Simulation summary

1. tetragonal SrAl₈ (space group I4/mmm, No. 139): r2SCAN wavelength (dip in reflectance) 680 nm, reflectance (dip in reflectance) 78 %
2. tetragonal Ba₄In₂P (space group I4/mmm, No. 139): r2SCAN wavelength (dip in reflectance) 610 nm, reflectance (dip in reflectance) 32 %
3. Ti4RhIr (space group C2/m): r2SCAN wavelength (dip in reflectance) 700 nm, reflectance (dip in reflectance) 57 %
4. monoclinic Cu₈Zn₂Al (space group C2/m, No. 12): r2SCAN wavelength (dip in reflectance) 470 nm, reflectance (dip in reflectance) 39 %
5. tetragonal LaScMgGe₂ (space group I4̄m2, No. 119): r2SCAN wavelength (dip in reflectance) 400 nm, reflectance (dip in reflectance) 41 %
6. orthorhombic La₂Cu₅Si₃ (space group Ibam, No. 72): r2SCAN wavelength (dip in reflectance) 520 nm, reflectance (dip in reflectance) 40 %
7. SrAgAu2Ga2 (space group P-3m1): r2SCAN wavelength (dip in reflectance) 410 nm, reflectance (dip in reflectance) 50 %
8. tetragonal Hf₃Rh₂Pd (space group P4/mmm, No. 123): r2SCAN wavelength (dip in reflectance) 460 nm, reflectance (dip in reflectance) 25 %
9. tetragonal ordered Cs₀.₅Na₀.₅N₂ (space group I4₁/amd, No. 141): r2SCAN wavelength (dip in reflectance) 460 nm, reflectance (dip in reflectance) 1 %
10. tetragonal MgCoAl₅ (space group P4/mmm, No. 123): r2SCAN wavelength (dip in reflectance) 430 nm, reflectance (dip in reflectance) 60 %
11. tetragonal LaNiB₄ (space group I4/mmm, No. 139): r2SCAN wavelength (dip in reflectance) 510 nm, reflectance (dip in reflectance) 38 %
12. rhombohedral Pd₂AlSn₄ (space group R3̄m, No. 166): r2SCAN wavelength (dip in reflectance) 720 nm, reflectance (dip in reflectance) 64 %